First-principles data

We ran DFT-r2SCAN on CoGa4IrSc2 (No. 38) (-1% (001) biaxial strain) and found that its longest Ir bond length in the first coordination shell is 2.892 angstrom and its εzz (z normal to the (001) plane) is 0.902 %.